{"formula": "triclinic Zn2(SO3)(SO4)", "sg": "P-1", "xc": "DFT (r2SCAN)", "Bader volume averaged over Zn sites [Å3]": 10.1, "Bader volume averaged over S sites [Å3]": 7.3, "Bader volume averaged over O sites [Å3]": 14.5}
{"formula": "LaCuO3(01-12) on InGa3N4(010) [wurtzite (11-20)]", "xc": "r2SCAN+rVV10", "remark": "this method failed a lab check: work of separation", "interface separation energy [J m⁻²]": 2.92}
{"formula": "hexagonal Hf3Au2In3", "sg": "P-62m", "xc": "DFT (r2SCAN)", "d_NN(Hf–Au) [Å]": 2.86, "d_NN(Au–In) [Å]": 3.04}
{"formula": "monoclinic Na4In3AlTe8", "sg": "Cc", "xc": "r2SCAN+rVV10", "cell volume per atom [Å³/atom]": 33.5}
{"formula": "(ZrO2)0.844(La2O3)0.156 glass", "xc": "r2SCAN+rVV10", "remark": "a learned potential made the glass", "density [g/cm^3]": 5.693, "Young's modulus [GPa]": 115.869, "average cation coordination number": 6.577, "average bond distance [Å]": 2.244, "per-atom formation energy [eV/atom]": -3.700}
{"formula": "monoclinic La2Y3Ni2", "sg": "C2/m", "xc": "DFT (r2SCAN)", "shear modulus [GPa]": 20.0, "Young's modulus [GPa]": 51.5, "Poisson's ratio": 0.29, "density [g/cm^3]": 5.76, "bulk modulus under hydrostatic loading [GPa]": 40.4, "universal anisotropy index (5G_V/G_R + K_V/K_R − 6)": 0.30}
{"formula": "trigonal Hg6SSe2Te3", "sg": "P3m1", "case": "cell parameters taken from Cd6SSe2Te3", "xc": "hybrid DFT (HSE06)", "calculated energy gap [eV]": 0.00}
{"formula": "triclinic Hg2RhF8", "sg": "P-1", "xc": "DFT (r2SCAN)", "d_NN(Rh–F) [Å]": 1.88, "d_NN(Hg–F) [Å]": 2.23}
{"formula": "Fr2PbF4", "sg": "I4/mmm", "xc": "r2SCAN shifted to the HSE06 gap", "ordinary refractive index at 589 nm": 1.69, "c-axis refractive index at 589 nm": 1.68}
{"formula": "Cu2GaSnTe4", "sg": "I-42m", "xc": "r2SCAN+rVV10", "shear modulus [GPa]": 11.7, "Young's modulus [GPa]": 32.6, "Poisson's ratio": 0.39, "density [g/cm^3]": 5.88, "bulk modulus under hydrostatic loading [GPa]": 50.4, "universal anisotropy index (5G_V/G_R + K_V/K_R − 6)": 0.48}
{"formula": "triclinic C24H36N10Ni", "sg": "P-1", "xc": "r2SCAN+rVV10", "formation energy per atom [eV/atom]": -0.07}
{"formula": "triclinic C28H22CuN4O6", "sg": "P-1", "xc": "r2SCAN+rVV10", "magnetisation μ_0M [T]": 0.020}
{"formula": "orthorhombic BiInSn2S5", "sg": "Cmc2_1", "xc": "r2SCAN+rVV10", "in-plane electron mass [m0]": 0.34, "electron DOS effective mass [m0]": 1.1, "300 K effective density of conduction-band states N_C [per cm³]": 2.9e+19, "E_CB2 − E_CB1 [eV]": 0.13, "effective mass (holes) [m0]": 0.98, "intralayer hole effective mass [m0]": 0.75}
{"formula": "trigonal ScGa4AlN6", "sg": "P3m1", "xc": "AM05", "remark": "doubtful: it includes the strain energy of another functional's geometry", "formation energy per atom [eV/atom]": -0.80}
{"formula": "amorphous O0.6667Hf0.3333", "case": "ruthenium replacing hafnium (RuHf), site-averaged", "xc": "hybrid DFT (HSE06)", "remark": "this method failed its lab check; a learned potential made the glass", "(-/2-) level relative to the valence band maximum [eV]": 3.47, "(-/2-) level's depth below the conduction band minimum [eV]": 2.14}
{"formula": "rhombohedral Sc4RhPt2Ag", "sg": "R-3m", "xc": "DFT (r2SCAN)", "Ag 4d electron count per atom (filled states)": 9.7, "silver 4d band centre (filled states only, Fermi level at zero) [eV]": -5.68}